First-principles data

r2SCAN predicts that hexagonal InTi4N3 (P6_3/mmc, hexagonal) has a N 2p orbital occupancy per atom of 4.2 and an occupied N 2p band centre relative to E_F of -5.55 eV.
r2SCAN predicts that hexagonal Zr5CBi3 (P6_3/mcm, hexagonal) has a Zr 4d orbital occupancy per atom of 3.2, an occupied Zr 4d band centre relative to E_F of -2.46 eV, a C 2p orbital occupancy per atom of 3.3, an occupied C 2p band centre relative to E_F of -3.51 eV, a Bi 6s orbital occupancy per atom of 1.6 and an occupied Bi 6s band centre relative to E_F of -12.09 eV.
r²SCAN+rVV10 predicts that monoclinic C9H5N2NiS2 (C2/c, monoclinic) has an average Bader volume of Ni of 12.4 Å^3, an average Bader volume of C of 10.5 Å^3, an average Bader volume of N of 22.7 Å^3, an average Bader volume of H of 6.1 Å^3 and an average Bader volume of S of 27.8 Å^3.
rVV10 predicts that orthorhombic BTe (Fmm2, orthorhombic) has a wavenumber of the lowest-lying optical phonon at the Brillouin zone centre (negative if imaginary) of 82.63 1/cm.
r2SCAN predicts that monoclinic InGa3AlAs2Sb3 (Cm, monoclinic) (pressure: 3 GPa) has a V/N of 26 Å³/atom.
rev-vdW-DF2 gives pyrope (Mg3Al2Si3O12) an elastic constant C33 of 282 GPa, an elastic constant C44 of 86.0 GPa and an elastic constant C66 of 86.0 GPa. As measured, Mg3Al2Si3O12 (Ia-3d) has a C44 of 90 GPa (pyrope, garnet, single crystal, 298 K).
r2SCAN gives Cu5Si3 (I4/mcm) a formation energy of 0.2 eV/atom.
r²SCAN+rVV10 with HSE06 band edges predicts that cubic TbTe (100)/tetragonal PbTiO3 (210) (remark: this method failed a lab check: a barrier's change between two metals on one substrate; 4f levels left out) has a Schottky barrier to the conduction band of 0.145 eV and a Schottky barrier to the valence band of 2.71 eV.
r²SCAN+rVV10 predicts that K3Pa3PuTe8 (R-3m) has a DOS at the Fermi level of 0.62 per eV per atom.
r2SCAN predicts that YRhAl4 (Cmcm) has a bulk elastic modulus of 100 GPa.
r2SCAN predicts that CuAu-ordered GaAlN2 (remark: signs depend on the cell's orientation) has a piezo coefficient d15 of -2.4 pC/N and a piezo coefficient d31 of -1.3 pC/N.
r2SCAN predicts that orthorhombic Sc6AuAl5 (Cmmm, orthorhombic) has a N_3d(E_F) of Sc in states/(eV·Sc atom) of 0.73, a N_5d(E_F) of Au in states/(eV·Au atom) of 0.25 and a N_3p(E_F) of Al in states/(eV·Al atom) of 0.18.
r2SCAN gives a neutral aluminum vacancy (V_Al) in tetragonal Mn3Al5 (I4/mmm, tetragonal) (2b site (0, 0, 0.5), under Al-rich conditions) an energy of formation of 1.1 eV.
r2SCAN predicts that Al in place of Si at the interface of CoSi2(111) on Si(111), type A (1.95×10¹⁴ per cm²) (remark: the contact is strongly strained; an idealized interface; this method failed its lab check) has an interfacial segregation energy (Si bulk reference) of -1.45 eV, a segregation energy from bulk CoSi2 of -0.50 eV and a partition energy in CoSi2 relative to Si of -0.95 eV.
r²SCAN+rVV10 predicts that tetragonal Rb2ThI2Cl4 (I4/mmm, tetragonal) has an ab-plane effective electron mass of 17 m_e and an electron effective mass along c of 17 m_e.
r2SCAN predicts that cubic V6CoGa (100) (Pm-3, cubic) (V2Ga-terminated, with V beneath and, on the other side, V-terminated, with V2Co beneath) has an average surface energy of 2.67 J/m^2 and a mean direction-averaged surface stress (tensile positive) of 3.2 N/m.